Computed values

Task: estimate the a photovoltaic cell's simulation (drift-diffusion, with HSE06's gap and AMSET on r2SCAN's bands) result for tetragonal rutile tin dioxide.
Answer: cell efficiency under the laser at 405 nm 2.5 %, fill factor under the laser at 405 nm 61 %, short-circuit current per watt under the laser at 405 nm 19 mA/W and open-circuit voltage under the laser at 405 nm 2.15 V